Crystal & Space group & Case & Theory & Remark & Result \\
\hline
germanium oxide & P4$_{2}$/mnm, tetragonal & interstitial Au (Au$_{\mathrm{i}}$) diffusion, rutile, q=+1 & r²SCAN & - & [0 0 1] migration barrier 0.36 eV; activation barrier for 3D migration (upper bound) 1.30 eV \\
tungsten(IV) selenide & - & interstitial Ag (Ag$_{\mathrm{i}}$) diffusion, bulk 2H, q=+1 & RPA+ on HSE06's orbitals & this method missed its lab check & activation energy for migration in the (0 0 1) plane 0.57 eV \\
carborundum & - & interstitial Ta (Ta$_{\mathrm{i}}$) diffusion, 3C, q=+1 & RPA+ on HSE06's orbitals & r2SCAN's barrier changed by -0.30 eV from the smaller supercell to the larger, so it may not be converged in the cell's size; In r2SCAN, at the lowest form, the triplet lies only +0.33 eV from the closed shell before it relaxes, and it has a path only in the smaller cell; In earlier runs, with the minimum in another orientation, r2SCAN's value in the smaller cell differed from the larger cell's by 0.22 eV; HSE06's gap at that k-point is only 0.28 eV in one structure, and the RPA is unsure at small gaps; this method missed its lab check & three-dimensional diffusion barrier 1.16 eV \\
strontium titanium oxide & I4/mcm, tetragonal & interstitial Zn (Zn$_{\mathrm{i}}$) diffusion, tetragonal, q=+2 & HSE06 & - & three-dimensional migration energy 0.80 eV \\
titania & P4$_{2}$/mnm, tetragonal & interstitial Mo (Mo$_{\mathrm{i}}$) diffusion, rutile, q=+6 & HSE06 & r2SCAN's barrier changed by +0.97 eV from the smaller supercell to the larger, so it may not be converged in the cell's size & [1 -1 0] migration barrier 1.22 eV \\
gallia & C2/m, monoclinic & interstitial Si (Si$_{\mathrm{i}}$) diffusion, β-phase, q=+4 & HSE06 & In r2SCAN a form with the displaced host atom further from the guest, or the host further rearranged, lies up to 0.2 eV below the lowest compact form & [0 0 1] migration barrier 1.27 eV \\
Cu2 Hg1 S4 Si1 & Pmn2$_{1}$, orthorhombic & interstitial Cu (Cu$_{\mathrm{i}}$) diffusion, ion charge: 1, path: the easiest & HSE06 on a learned potential's paths & - & E$_{m}$ 0.25 eV \\
aluminium oxide & R-3c, rhombohedral & interstitial Hf (Hf$_{\mathrm{i}}$) diffusion, corundum, q=+4 & HSE06 & 1 of the search's elastic bands or relaxations gave no result, which could hide a lower path & three-dimensional migration energy 4.23 eV \\
hafnium orthosilicate & I4$_{1}$/amd, tetragonal & interstitial Br (Br$_{\mathrm{i}}$) diffusion, zircon-type, q=+1 & HSE06 & - & [0 0 1] migration barrier 0.29 eV \\
yttrium oxide fluoride & R-3m, rhombohedral & interstitial Ru (Ru$_{\mathrm{i}}$) diffusion, rhombohedral, q=+1, unpaired electrons: 1 & HSE06 & The lowest form's or the saddle's largest moves, in the smaller cell and then in HSE06, add up to over 0.8 Å, so HSE06's value is less sure & (0 0 1) in-plane migration barrier 3.25 eV \\
SiO2 & P3221 & N migration by the vacancy mechanism, α-quartz, on O's site, paired with a vacancy of O, charge +1 & HSE06 & r2SCAN's barrier changed by -0.33 eV from the smaller supercell to the larger, so it may not be converged in the cell's size; In r2SCAN a form with the empty site further from the guest, or the host further rearranged, lies up to 1.1 eV below the lowest compact form; The r2SCAN search in 72 sites also met a path whose top is at only about 3.4 eV & three-dimensional migration energy 4.23 eV; highest transition-state energy among solute hops 4.23 eV \\
Ba2 Ge4 Ir4 Mg1 & Cmcm, orthorhombic & interstitial Ge (Ge$_{\mathrm{i}}$) diffusion, path: the easiest & r2SCAN on a learned potential's paths & - & E$_{m}$ 0.59 eV \\
stannic oxide & P4$_{2}$/mnm, tetragonal & interstitial Hf (Hf$_{\mathrm{i}}$) diffusion, rutile, q=+4 & r²SCAN & - & [0 0 1] migration barrier 1.22 eV; activation barrier for 3D migration (upper bound) 1.76 eV \\
gallium(III) arsenide & - & interstitial Ru (Ru$_{\mathrm{i}}$) diffusion, q=0, unpaired electrons: 2 & HSE06 & The search reached its limit of time before it had tried every likely hop, so a lower path is likelier than usual & three-dimensional diffusion barrier 0.92 eV \\
molybdenum(IV) sulfide & - & migration of the Cl$_{\mathrm{S}}$–V$_{\mathrm{S}}$ pair, bulk 2H, q=+1 & HSE06 & In r2SCAN, at the highest saddle, a mostly empty level lies below the host's valence edge, so the defect may not quite hold this charge there; this method missed its lab check & activation energy for migration in the (0 0 1) plane 3.11 eV \\
zinc(II) oxide & - & interstitial Mg (Mg$_{\mathrm{i}}$) diffusion, q=+2 & r²SCAN & this method missed its lab check & activation energy for migration in the (0 0 1) plane 0.90 eV \\
Cd8 Se1 Te7 & F-43m, cubic & interstitial Cd (Cd$_{\mathrm{i}}$) diffusion, ion charge: 2, path: the easiest & r2SCAN+rVV10 on a learned potential's paths & - & E$_{m}$ 0.49 eV \\
gallium(III) phosphide & - & interstitial S (S$_{\mathrm{i}}$) diffusion, q=0 & r²SCAN & - & three-dimensional migration energy 0.86 eV \\